Computed values

When SiP (P-6c2) is calculated with r²SCAN+rVV10, the cell volume is 1193 Å³ and the number of atoms in the cell is 56. We ran RPBE on cubic InGa3Sb4 (P-43m) and found that its cell volume is 265.9 Å³ and its number of formula units Z is 1. We ran MACE-MPA-0 (machine-learned potential) on TaMo (Cmmm) and found that its cell volume is 67.24 Å³ and its number of atoms in the cell is 4. We ran CHGNet 0.3.0 (machine-learned potential) on double perovskite Ba2MgUO6 and found that its cell volume (Z = 4) is 608.0 Å³ and its volume per atom is 15.20 Å³.